{"compound": "Ba₃Cu₂Sc₂O₅Se₂", "space_group": "I4/mmm, tetragonal", "method": "r2SCAN+rVV10", "total magnetic moment per formula unit [μB]": 0.00}
{"compound": "Mg₄InFeO₇", "space_group": "P6₃/mmc, hexagonal", "method": "PBE+U", "remark": "another spin order may be lower", "total magnetic moment per formula unit [μB]": 5.00}
{"compound": "MnCu2Pt2Pd4", "space_group": "Imm2", "method": "DFT-LDA", "remark": "another spin order may be lower", "total magnetic moment per formula unit [μB]": 4.23}
{"compound": "La2PdAu", "space_group": "Amm2", "method": "r2SCAN meta-GGA", "total magnetic moment per formula unit [μB]": 0.00}
{"compound": "K₂CuScF₆", "space_group": "Fm3̄m, cubic", "method": "r2SCAN meta-GGA", "total magnetic moment per formula unit [μB]": 0.00}
{"compound": "Ba₂CrO₃Cl", "space_group": "P4/nmm, tetragonal", "method": "r2SCAN+U", "total magnetic moment per formula unit [μB]": 0.00}
{"compound": "La₄PdCoO₈", "space_group": "C2/m, monoclinic", "method": "DFT (PBEsol)", "remark": "another spin order may be lower", "total magnetic moment per formula unit [μB]": 2.40}
{"compound": "Fe₅CoSe₆", "space_group": "P3̄m1, trigonal", "method": "DFT (PBE)", "remark": "another spin order may be lower", "total magnetic moment per formula unit [μB]": 12.86}
{"compound": "IrCo₂Ni₂Al₅", "space_group": "R3m, rhombohedral", "method": "HSEsol", "remark": "another spin order may be lower", "total magnetic moment per formula unit [μB]": 2.81}
{"compound": "V₃Si₂O₈", "space_group": "Pc, monoclinic", "method": "r2SCAN+U", "total magnetic moment per formula unit [μB]": 0.00}
{"compound": "CrRh₄Pt₄", "space_group": "I4/mmm, tetragonal", "method": "r2SCAN meta-GGA", "total magnetic moment per formula unit [μB]": 0.43}
{"compound": "chalcopyrite CuGaSe₂", "method": "r2SCAN meta-GGA", "total magnetic moment per formula unit [μB]": 0.00}
{"compound": "TlMnPdCl6", "space_group": "P1", "method": "r2SCAN+U+rVV10", "total magnetic moment per formula unit [μB]": 4.00}
{"compound": "Zr2SnSi3", "space_group": "Pmmn", "method": "r2SCAN meta-GGA", "total magnetic moment per formula unit [μB]": 0.00}
{"compound": "Au₂WSiTe₅", "space_group": "P1̄, triclinic", "method": "r2SCAN+rVV10", "total magnetic moment per formula unit [μB]": 0.00}
{"compound": "Pt4Ni3Sn", "space_group": "I4/mmm", "method": "r2SCAN meta-GGA", "total magnetic moment per formula unit [μB]": 3.22}
{"compound": "SrScPt", "space_group": "P4/nmm", "method": "r2SCAN meta-GGA", "total magnetic moment per formula unit [μB]": 0.00}
{"compound": "BaMn2P2", "space_group": "P-3m1", "method": "DFT (PBEsol)", "remark": "other calculations of this phase find no net moment", "total magnetic moment per formula unit [μB]": 3.61}
{"compound": "CaFe₂S₄", "space_group": "I4/m, tetragonal", "method": "LDA+U", "total magnetic moment per formula unit [μB]": 0.00}
{"compound": "KNi₂(SeO₄)₂(OH)·H₂O", "space_group": "Cm, monoclinic", "method": "r2SCAN+U", "total magnetic moment per formula unit [μB]": 0.00}
{"compound": "Ti2AlSb3", "space_group": "P-4m2", "method": "r2SCAN meta-GGA", "total magnetic moment per formula unit [μB]": 0.00}
{"compound": "Cs12Pb11AlBr24Cl12", "space_group": "Cm", "method": "HSEsol", "remark": "the magnetic order is undecided", "total magnetic moment per formula unit [μB]": 1.00}
{"compound": "NaCrV₄O₁₂", "space_group": "C2/c, monoclinic", "method": "r2SCAN+U", "remark": "the magnetic order is undecided", "total magnetic moment per formula unit [μB]": 3.00}
{"compound": "K2U2ZrS6", "space_group": "C2/m", "method": "r2SCAN+rVV10", "total magnetic moment per formula unit [μB]": 6.00}